Simulation summary

* Y2Pt3AgAl4 (P-4m2, No. 115): r²SCAN absorptive part of the interband relative permittivity at 0.5 eV 103, absorptive part of the interband relative permittivity at 0.75 eV 54, absorptive part of the interband relative permittivity at 1 eV 36, absorptive part of the interband relative permittivity at 1.25 eV 24, absorptive part of the interband relative permittivity at 1.5 eV 19, absorptive part of the interband relative permittivity at 2 eV 12
* CaPdNiP2 (I-4m2, No. 119), ε_[001] = +2.4%, uniaxial: r²SCAN lowest Γ-point phonon frequency excluding acoustic modes (imaginary reported as negative) 86.21 cm-1
* CaNiSe2 (Cmcm, No. 63): MS1 (remark: doubtful: it includes the strain energy of another functional's geometry) heat of formation -0.98 eV per atom
* chalcopyrite ZnGeSb2 (I-42d, No. 122), positive charge carriers (holes): HSE06 + SOC thermopower S with 1e+18 carriers/cm³ at room temperature 370 uV/K, thermopower S with 1e+19 carriers/cm³ at room temperature 188 uV/K, thermopower S with 1e+20 carriers/cm³ at room temperature 63 uV/K
* BiIr4S8 (C2/m, No. 12): r²SCAN lightness in the CIE L*a*b* color space 73, CIELAB a* -1, color parameter b* 0.00, chroma (C*_ab) 1
* NbS3 (P2_1/c, No. 14), S-site vacancy, Wyck. 4e, frac. coords 0.38 0.16 0.59, defect's lowest-energy growth limit: r2SCAN+rVV10 with HSE06 band edges (remark: further charges may be stable) formation energy E_f of the defect with charge 0 for a Fermi level at the top of the valence band 0.71 eV
* W2ReS3Se3 (Cm, No. 8), 2D sheet, 2L: DFT-LDA mean density of states in a window of roughly ±0.2 eV centred on E_F 0.545 states/eV per atom
* V6AuAl5 (Immm, No. 71): r²SCAN V/N 14.8 Å^3/atom
* HfBeGa2 (P4/mmm, No. 123): r²SCAN V/N 14.9 Å^3/atom
* ThCo2Si2 (I4/mmm): GGA-PBEsol theoretical density 8.85 g/cm^3, formation energy with respect to competing phases -57 meV atom⁻¹, density of states at the Fermi level 0.67 per eV per atom
* RhSn2 (Cmce), -1% uniaxial strain along [100]: r2SCAN+SOC calculated band-gap energy 0.00 eV; vs expt.: unstrained RhSn2 (C16, I4/mcm): band gap 0 eV (a metal, no gap)
* CaIn2O4 (Fd-3m, No. 227), interstitial H, at the allowed chemical potentials that minimize its formation energy: r2SCAN with HSE06 band edges formation energy E_f of the defect with charge +1 for a Fermi level at the top of the valence band -1.45 eV, formation energy E_f of the defect with charge 0 for a Fermi level at the top of the valence band 2.06 eV, formation energy E_f of the defect with charge -1 for a Fermi level at the top of the valence band 6.36 eV